First-principles data

r2SCAN+D4 predicts that Bi3SbTe6 (space group R-3m) has a cell volume (hexagonal axes) of 2092 Å³, a number of atoms in the cell of 60 and a volume per atom of 34.86 Å³.